First-principles data

Within DFT (PBEsol), tetragonal WVC (I4̄m2) is found to have a lowest Γ-point phonon frequency excluding acoustic modes (imaginary reported as negative) of 125.2 cm^-1, an ab-plane electron-phonon resistivity at 300 K of 32.63 uOhm cm, a phonon resistivity ρ_ph parallel to c at T = 300 K of 117.7 uOhm cm, an electron-phonon coupling strength λ of 0.574 and an average distance an electron travels between collisions at 300 K of 2.873 nm.
orthorhombic NpUSe₅ (Pmmn) was studied in r2SCAN meta-GGA, where its crystallographic density D_x equals 8.79 g/cm3, its atomisation energy per atom equals 4.62 eV per atom and its DOS at the Fermi level equals 0.38 per eV per atom.
Within r2SCAN, for the best-conducting or the mean polarisation, hexagonal PdMg₃ (P6₃/mmc) is found to have an energy ħω_pl of the lowest plasma resonance (highest-conductivity or mean polarisation) of 12.32 eV.
In experiments on unstrained TiO2 (anatase, I41/amd), the smallest direct gap is 3.5 eV. Within HSE06 hybrid DFT, cubic TiO₂ (Fd3̄m) (ε_[001] = -2.4%, uniaxial) is found to have a calculated minimum direct band gap of 4.729 eV.
Within DFT (PBE), tetragonal AlGa₂ScN₄ (P4̄m2) is found to have a formation energy from the elements of -0.92 eV per atom.
Experiment gives AlP (F-43m) a smallest direct gap of 3.55 eV (300 K). Within DFT-LDA, wurtzite AlP is found to have a calculated minimum direct band gap of 2.270 eV.
Within DD-r2SCANH, monoclinic P₂S₃ (C2) is found to have a smallest vertical gap relative to the band gap E_g, both from DD-r2SCANH of 0.02 eV.
Rb (Im-3m) (-1.6% biaxial strain in the (001) plane) was studied in r2SCAN meta-GGA (remark: doubtful: the k-mesh, or the interpolation on it, may be too coarse), where its ΔE vs. the undeformed cell equals -0.251 meV/atom and its average in-plane stress (tensile positive) equals 0.017 GPa.
Cu8(AsPO7)(P2O7)3 (P1) was studied in r2SCAN meta-GGA, where its formation energy from the elements equals -1.72 eV per atom.
tetragonal AuCe₂N₂Br (P4/nmm) was studied in r2SCAN meta-GGA, where its crystallographic density D_x equals 7.94 g/cm3 and its atomisation energy per atom equals 5.29 eV per atom.
Within an independent-particle absorption spectrum (r2SCAN, shifted to HSE06's gap), orthorhombic ScCuBaSe₃ (Cmcm) is found to have an IPA optical dielectric constant of 7.20, a static birefringence Δn (IPA) of 0.160, a long-wavelength refractive index (IPA) of 2.68, a variation of the optical absorption onset with polarisation of 0.70 eV and a calculated blueshift of the optical absorption onset from the electronic band gap of 0.70 eV.
tetragonal TaZrC₂ (P4/mmm) was studied in DFT-LDA, where its Debye temperature (elastic) equals 657.9 K.
Within rev-vdW-DF2, AlB2-type NbB₂ (P6/mmm) is found to have a DOS within ~0.2 eV of E_F of 0.345 states/eV per atom and a mean Fermi velocity ⟨v_F⟩ of 8.159 10⁵ m/s.
Within PET-OMat-S (machine-learned potential), RhCuAg2 (P4/mmm) is found to have an elastic stiffness c44 of 63.86 GPa, a Poisson's ratio (Hill) of 0.358, a longitudinal sound speed in the polycrystalline material of 4.210 km s⁻¹, a polycrystalline transverse sound velocity of 1.982 km s⁻¹ and a Debye temperature (elastic) of 267.4 K.
Within Stillinger-Weber (force field), Cd2ZnSe3 (I-4m2) is found to have a volume of 25.9 Å³ per atom.
Within DFT (PBEsol), TaWCo4 (F-43m) is found to have a magnetic moment of 0.12 μB per atom.
Within PET-OMat-S (machine-learned potential), tetragonal AlAgNi (I4mm) is found to have a lowest Γ-point phonon frequency excluding acoustic modes (imaginary reported as negative) of 125.7 cm^-1.
Within DFT (PBE), tetragonal NbZr₂CN₂ (I4mm) is found to have a volume of 11.9 Å³ per atom.
Within r2SCAN meta-GGA, trigonal Ti₂CH₃ (P3̄m1) (element: Ti) is found to have an avg. screening shift (Ti 2p3/2) of 0.01 eV.
Within DD-r2SCANH with spin-orbit coupling, NaLi3Zn2Cl8 (P1) is found to have a smallest vertical gap relative to the band gap E_g, both from DD-r2SCANH of 0.00 eV.
monoclinic Al₂ZnLi₂O₅ (C2/m) was studied in r2SCAN meta-GGA, where its calculated lowest direct bandgap equals 4.98 eV.
rhombohedral Zr₂CSb₂ (R3̄m) was studied in r2SCAN meta-GGA, where its magnetic moment equals 0.00 μB per atom.
Within r2SCAN meta-GGA, NpVB4 (Cmmm) is found to have a volume of 10.1 Å³ per atom.
Within r2SCAN+rVV10, hexagonal TiNiBa₂O₅ (P6₃/mmc) is found to have a volume of 16.0 Å³ per atom.